DFT results

* aluminum niobate (AlNbO4) [#30]: DFT-r2SCAN unit cell volume 121.1 Å³, number of atoms in the cell 12
* Pt4Se3SO16 [#44]: DFT-HSE06 unit-cell volume (48 atoms) 570.1 Å³
* NiMnAs [#62]: DFT-r2SCAN cell volume V 166.3 Å³, number of formula units Z 4
* GaNbRh2 [#139]: DFT-r2SCAN volume of the unit cell (8 atoms) 117.8 Å³
* Nb2Ta2CN [#156]: DFT-PBEsol unit cell volume (6 atoms) 81.10 Å³
* SnGeSi4 [Cm]: GFN1-xTB (tight binding) conventional cell volume 283.9 Å³, number of formula units Z 2
* IrBO3 [P6322]: DFT-HSE06 conventional cell volume 92.40 Å³, number of atoms in the cell 10, volume per atom 9.240 Å³
* RhMn2B2 [#65]: DFT-PBEsol volume of the conventional unit cell 93.03 Å³, number of formula units Z 2
* Pt4Rh3Fe2 [#12]: DFT-r2SCAN unit cell volume 256.3 Å³, number of formula units Z 2
* MoTi3Si8 [#38]: BLYP volume of the unit cell 368.3 Å³, number of atoms in the cell 24
* ZnCu2SbS4 [#121]: DFT-r2SCAN cell volume V (Z = 2) 326.9 Å³
* VKrF4 [#127]: r2SCAN+rVV10 cell volume V (Z = 2) 208.1 Å³, volume per atom 17.34 Å³
* Al5Pt4Ge [#65]: DFT-PBEsol unit cell volume 302.1 Å³, number of formula units Z 2, volume per atom 15.11 Å³
* ZrLaSbO6 [#149]: MACE-MPA-0 (machine-learned potential) unit cell volume (9 atoms) 134.2 Å³
* Ba2Rh4Sn3Bi [P-4m2]: DFT-r2SCAN unit cell volume 237.9 Å³, number of formula units Z 1
* CdLi2GeS4 [#31]: DFT-HSE06 volume of the conventional unit cell (16 atoms) 342.7 Å³, volume per atom 21.42 Å³
* Ta2TiZrSi2 [#107]: DFT-HSE06 unit cell volume 207.5 Å³, number of formula units Z 2, volume per atom 17.29 Å³
* Ba2Mg2SeS3 [Pmm2]: DFT-HSE06 unit cell volume (8 atoms) 209.1 Å³
* Sr2ZrO4 [Cmce]: DFT-r2SCAN cell volume (28 atoms) 431.8 Å³
* CdAs [Pbca]: DFT-r2SCAN unit cell volume (16 atoms) 382.9 Å³, volume per atom 23.93 Å³
* C2H2N6O4 [P21/c]: r2SCAN+D3(BJ) unit-cell volume 607.0 Å³, number of atoms in the cell 56
* α-sodium thioantimonate: vdW-DF3-opt2 cell volume V 363.5 Å³, number of atoms in the cell 16
* Pd2CoS2 [#72]: DFT-r2SCAN volume of the unit cell 286.0 Å³, number of formula units Z 4
* low cristobalite (silica): DFT-PBEsol (remark: doubtful) cell volume (Z = 4) 176.9 Å³
* InHSe [#2]: rev-vdW-DF2 volume of the conventional unit cell 151.8 Å³, number of atoms in the cell 6
* RhNi3La2 [#166]: DFT-r2SCAN volume of the unit cell (hexagonal axes, 18 atoms) 302.8 Å³, volume per atom 16.82 Å³
* Fe2PO5 [#74]: DFT-PBEsol cell volume 355.4 Å³, number of atoms in the cell 32, volume per atom 11.11 Å³
* InNaGeO4 [#82]: DFT-HSE06 conventional cell volume (Z = 2) 228.7 Å³
* NbSnTe4 [#187]: optB88-vdW unit cell volume 187.9 Å³, number of atoms in the cell 6
* GaAl2SrGe [#44]: DFT-r2SCAN conventional cell volume (10 atoms) 218.8 Å³, volume per atom 21.88 Å³
* In4SbAs3Si4S4 [#160]: DFT-PBEsol volume of the unit cell (hexagonal axes) 1164 Å³, number of formula units Z 3
* SnNbPb2O6 [#123]: DFT (LDA) unit cell volume 131.9 Å³, number of formula units Z 1, volume per atom 13.19 Å³